Calculated properties

Formula, Space group, System, Theory, Remark, Result
Rb₂HgSnTe₄, "I4̄2m, No. 121", -, r²SCAN+rVV10 and r²SCAN, signs depend on the cell's orientation, piezoelectric strain coefficient (d14) 12.4 pC/N; piezoelectric strain coefficient (d36) 4.9 pC/N
Y₂Ru₃Si, "P6₃/mmc, No. 194", 99Ru Mössbauer parameters, r2SCAN, -, isomer shift against Ru metal (Ru) -0.04 mm/s; quadrupole coupling (Ru) -0.62 mm/s; field gradient Vzz (Ru) -7.95 ×10²¹ V/m²; field gradient's asymmetry (Ru) 0.78
wurtzite cadmium monosulfide, -, -0.75% uniaxial strain along [1-100], PET-OMAD-S (machine-learned potential), -, lowest optical phonon at the zone centre (negative if imaginary) 41.22 cm⁻¹
Cu₂ZrS₃, "C2/m, No. 12", n-type conduction, r²SCAN+SOC, "The undoped crystal's own electrons and holes change the coefficient by 10 μV/K or more up to 10¹⁸ per cm³ at 600 K and up to 10¹⁹ at 900 K, and the second set's often at heavier doping and lower temperature too. Those values hang on the gap, and on giving electrons and holes the same relaxation time. r2SCAN usually makes a gap too narrow", Seebeck coefficient at 300 K (doping 1e+18 per cm³) -499 μV/K; Seebeck coefficient at 300 K (doping 1e+19 per cm³) -304 μV/K; Seebeck coefficient at 300 K (doping 1e+20 per cm³) -131 μV/K; Seebeck coefficient at 300 K (doping 1e+21 per cm³) -26 μV/K